Simulation summary

Compound & Symmetry & Case & Theory & Remark & Result & measured \\
\hline
IrP3O9 & P-1, #2 & calculated at 600 K & r²SCAN & - & a-axis lattice thermal conductivity 2.6 W/(m·K); κ_L along b 2.6 W/(m·K); lattice thermal conductivity along the c axis 2.8 W/(m·K) & - \\
YCu3(OH)6Cl3 & P-3m1, #164 & calculated at 300 K & r²SCAN & - & a-axis lattice thermal conductivity 2.7 W/(m·K); κ_L along b 2.7 W/(m·K) & - \\
InAlS3 & Cmc2_1, #36 & calculated at 300 K & r2SCAN+rVV10 & - & a-axis lattice thermal conductivity 4.5 W/(m·K); κ_L along b 1.1 W/(m·K); lattice thermal conductivity along the c axis 4.5 W/(m·K) & - \\
magnesium hexafluorostannate & R-3, #148 & calculated at 300 K & r²SCAN & - & lattice contribution to the thermal conductivity 6.2 W/(m·K); lattice thermal conductivity without isotope scattering 6.2 W/(m·K); κ_L at 100 nm grain size 4.9 W/(m·K); phonon thermal diffusivity 2.4 mm²/s; C_V per unit volume 2.53 MJ/(m³ K); heat-capacity-weighted anharmonic phonon linewidth as a percentage of frequency 2.3 & - \\
CoTe6O13 & P-1, #2 & calculated at 300 K & r2SCAN+U & - & a-axis lattice thermal conductivity 1.6 W/(m·K); κ_L along b 1.6 W/(m·K); lattice thermal conductivity along the c axis 1.5 W/(m·K) & - \\
BaGaPO & P3m1, #156 & calculated at 600 K & r²SCAN & - & a-axis lattice thermal conductivity 2.7 W/(m·K); κ_L along b 2.7 W/(m·K); lattice thermal conductivity along the c axis 1.9 W/(m·K) & - \\
Sr2PtSbO6 & C2/m, #12 & calculated at 600 K & r²SCAN & - & a-axis lattice thermal conductivity 2.1 W/(m·K); κ_L along b 2.8 W/(m·K); lattice thermal conductivity along the c axis 3.2 W/(m·K) & - \\
ZnO & P63mc & at 300 K & r²SCAN & - & lattice contribution to the thermal conductivity 37 W/(m·K); lattice thermal conductivity without isotope scattering 41 W/(m·K); κ_L at 100 nm grain size 18 W/(m·K); phonon thermal diffusivity 13 mm²/s; C_V per unit volume 2.81 MJ/(m³ K); heat-capacity-weighted anharmonic phonon linewidth as a percentage of frequency 0.74 & ZnO (wurtzite, P63mc): thermal conductivity = 60 W/(m K) (300 K) \\
Li4Al3Ge3O12Br sodalite & - & calculated at 600 K & r²SCAN & - & lattice contribution to the thermal conductivity 3.4 W/(m·K); lattice thermal conductivity without isotope scattering 3.4 W/(m·K); κ_L at 100 nm grain size 2.4 W/(m·K); phonon thermal diffusivity 1.3 mm²/s; C_V per unit volume 2.64 MJ/(m³ K); heat-capacity-weighted anharmonic phonon linewidth as a percentage of frequency 3.7 & - \\
monoclinic gallium(III) sulfide & - & calculated at 300 K & r²SCAN & - & lattice contribution to the thermal conductivity 8.0 W/(m·K); lattice thermal conductivity without isotope scattering 8.0 W/(m·K); κ_L at 100 nm grain size 4.0 W/(m·K); phonon thermal diffusivity 4.8 mm²/s; C_V per unit volume 1.67 MJ/(m³ K); heat-capacity-weighted anharmonic phonon linewidth as a percentage of frequency 1.0 & - \\
Sr6(BP4O16)(PO4) & I-4c2 & at 300 K & r²SCAN & - & a-axis lattice thermal conductivity 0.80 W/(m·K); κ_L along b 0.80 W/(m·K); lattice thermal conductivity along the c axis 0.69 W/(m·K) & - \\
MgScInS4 & Imma, #74 & calculated at 300 K & r²SCAN & - & a-axis lattice thermal conductivity 8.9 W/(m·K); κ_L along b 8.8 W/(m·K); lattice thermal conductivity along the c axis 8.5 W/(m·K) & - \\
BeP2 & P41212 & at 600 K & r²SCAN & - & a-axis lattice thermal conductivity 28 W/(m·K); κ_L along b 28 W/(m·K); lattice thermal conductivity along the c axis 19 W/(m·K) & - \\
BaCuCrTe3 & P2_1/m, #11 & calculated at 300 K & r2SCAN+rVV10 & - & lattice contribution to the thermal conductivity 1.8 W/(m·K); lattice thermal conductivity without isotope scattering 1.8 W/(m·K); κ_L at 100 nm grain size 1.3 W/(m·K); phonon thermal diffusivity 1.3 mm²/s; C_V per unit volume 1.43 MJ/(m³ K); heat-capacity-weighted anharmonic phonon linewidth as a percentage of frequency 2.5 & - \\
Gd6BiO12 & R-3, #148 & calculated at 600 K & r²SCAN & metallic, and in good metals electrons carry most of the heat; the lattice part leaves out scattering by electrons, so may be too high & lattice contribution to the thermal conductivity 2.9 W/(m·K); lattice thermal conductivity without isotope scattering 2.9 W/(m·K); κ_L at 100 nm grain size 2.3 W/(m·K); phonon thermal diffusivity 1.1 mm²/s; C_V per unit volume 2.73 MJ/(m³ K); heat-capacity-weighted anharmonic phonon linewidth as a percentage of frequency 4.5 & - \\
Sr3MnN3 & Cmcm, #63 & calculated at 300 K & r²SCAN & - & a-axis lattice thermal conductivity 3.6 W/(m·K); κ_L along b 4.1 W/(m·K); lattice thermal conductivity along the c axis 4.9 W/(m·K) & - \\
HgGa4As4Se & R3m, #160 & calculated at 600 K & r2SCAN+rVV10 & - & a-axis lattice thermal conductivity 2.4 W/(m·K); κ_L along b 2.4 W/(m·K); lattice thermal conductivity along the c axis 0.59 W/(m·K) & - \\
CrAsTe & Pca2_1, #29 & calculated at 600 K & r²SCAN & - & a-axis lattice thermal conductivity 6.8 W/(m·K); κ_L along b 6.3 W/(m·K); lattice thermal conductivity along the c axis 7.1 W/(m·K) & - \\
Ca8P5Cl & I-4, #82 & calculated at 300 K & r²SCAN & - & a-axis lattice thermal conductivity 1.8 W/(m·K); κ_L along b 1.8 W/(m·K); lattice thermal conductivity along the c axis 2.1 W/(m·K) & - \\
TaAs & I41md & at 300 K & r²SCAN & metallic, and in good metals electrons carry most of the heat; the lattice part leaves out scattering by electrons, so may be too high & a-axis lattice thermal conductivity 37 W/(m·K); κ_L along b 37 W/(m·K); lattice thermal conductivity along the c axis 24 W/(m·K) & - \\
BaSrSiS4 & P21/m & at 300 K & r2SCAN+rVV10 & - & a-axis lattice thermal conductivity 0.53 W/(m·K); κ_L along b 0.72 W/(m·K); lattice thermal conductivity along the c axis 0.82 W/(m·K) & - \\
strontium magnesium molybdate double perovskite & P2_1/c, #14 & calculated at 300 K & r²SCAN & - & a-axis lattice thermal conductivity 2.7 W/(m·K); κ_L along b 2.8 W/(m·K); lattice thermal conductivity along the c axis 2.5 W/(m·K) & - \\
CsErZnSe3 & Cmcm & at 600 K & r2SCAN+rVV10 & - & lattice contribution to the thermal conductivity 0.79 W/(m·K); lattice thermal conductivity without isotope scattering 0.80 W/(m·K); κ_L at 100 nm grain size 0.69 W/(m·K); phonon thermal diffusivity 0.56 mm²/s; C_V per unit volume 1.41 MJ/(m³ K); heat-capacity-weighted anharmonic phonon linewidth as a percentage of frequency 4.2 & - \\
ordered BaTe0.5Se0.375S0.125 & R-3m, #166 & calculated at 600 K & r2SCAN+rVV10 & - & lattice contribution to the thermal conductivity 1.8 W/(m·K); lattice thermal conductivity without isotope scattering 1.9 W/(m·K); κ_L at 100 nm grain size 1.5 W/(m·K); phonon thermal diffusivity 1.7 mm²/s; C_V per unit volume 1.06 MJ/(m³ K); heat-capacity-weighted anharmonic phonon linewidth as a percentage of frequency 3.8 & - \\
Lu5Y3O12 & I2_12_12_1, #24 & calculated at 600 K & r²SCAN & - & lattice contribution to the thermal conductivity 5.3 W/(m·K); lattice thermal conductivity without isotope scattering 5.3 W/(m·K); κ_L at 100 nm grain size 3.3 W/(m·K); phonon thermal diffusivity 1.9 mm²/s; C_V per unit volume 2.74 MJ/(m³ K); heat-capacity-weighted anharmonic phonon linewidth as a percentage of frequency 3.1 & - \\
2H-MoSeS & P63mc & at 600 K & r2SCAN+rVV10 & - & a-axis lattice thermal conductivity 33 W/(m·K); κ_L along b 33 W/(m·K); lattice thermal conductivity along the c axis 1.7 W/(m·K) & - \\
niobium phosphide & I4_1md, #109 & calculated at 600 K & r²SCAN & metallic, and in good metals electrons carry most of the heat; the lattice part leaves out scattering by electrons, so may be too high & lattice contribution to the thermal conductivity 24 W/(m·K); lattice thermal conductivity without isotope scattering 24 W/(m·K); κ_L at 100 nm grain size 14 W/(m·K); phonon thermal diffusivity 9.4 mm²/s; C_V per unit volume 2.50 MJ/(m³ K); heat-capacity-weighted anharmonic phonon linewidth as a percentage of frequency 0.53 & - \\
Na2ZnGeO4 & Pc, #7 & calculated at 300 K & r²SCAN & - & lattice contribution to the thermal conductivity 6.5 W/(m·K); lattice thermal conductivity without isotope scattering 6.5 W/(m·K); κ_L at 100 nm grain size 4.2 W/(m·K); phonon thermal diffusivity 2.6 mm²/s; C_V per unit volume 2.46 MJ/(m³ K); heat-capacity-weighted anharmonic phonon linewidth as a percentage of frequency 2.2 & - \\
La3BeInS7 & P63 & at 600 K & r²SCAN & - & a-axis lattice thermal conductivity 0.87 W/(m·K); κ_L along b 0.87 W/(m·K); lattice thermal conductivity along the c axis 1.4 W/(m·K) & - \\
LaGaOSe2 & Pca2_1, #29 & calculated at 300 K & r²SCAN & - & lattice contribution to the thermal conductivity 3.9 W/(m·K); lattice thermal conductivity without isotope scattering 4.0 W/(m·K); κ_L at 100 nm grain size 2.7 W/(m·K); phonon thermal diffusivity 2.3 mm²/s; C_V per unit volume 1.73 MJ/(m³ K); heat-capacity-weighted anharmonic phonon linewidth as a percentage of frequency 1.6 & - \\
PbMgF6 & R-3, #148 & calculated at 300 K & r²SCAN & - & a-axis lattice thermal conductivity 4.2 W/(m·K); κ_L along b 4.2 W/(m·K); lattice thermal conductivity along the c axis 6.1 W/(m·K) & - \\
BaPbGeO4 & P2_12_12_1, #19 & calculated at 600 K & r²SCAN & - & a-axis lattice thermal conductivity 0.79 W/(m·K); κ_L along b 0.72 W/(m·K); lattice thermal conductivity along the c axis 0.92 W/(m·K) & - \\